Calculated properties

* CeInSiS4 (P-1): r2SCAN+rVV10 zz component of the In electric-field-gradient tensor in its principal axis system 2.48 ×10²¹ V/m², EFG asymmetry parameter η at the In site 0.55, absolute value of the nuclear quadrupole coupling constant of indium 46.2 MHz, highest In NQR frequency 7.52 MHz, zz component of the Si electric-field-gradient tensor in its principal axis system -1.23 ×10²¹ V/m², EFG asymmetry parameter η at the Si site 0.46